First-principles data

r2SCAN+D3(BJ) predicts that TiSn2Te6 (R-3) has a unit cell volume (hexagonal axes) of 822.1 Å³, a number of atoms in the cell of 27 and a volume per atom of 30.45 Å³. GGA-PBEsol gives Zn2Si2PSb3 (C2) a unit cell volume of 394.7 Å³ and a number of formula units Z of 2. r²SCAN gives Sc4SnBiO (Cmcm) a unit cell volume (28 atoms) of 577.4 Å³. r2SCAN+U gives KNiGaF₆ (P312) a unit cell volume (Z = 1) of 134.3 Å³.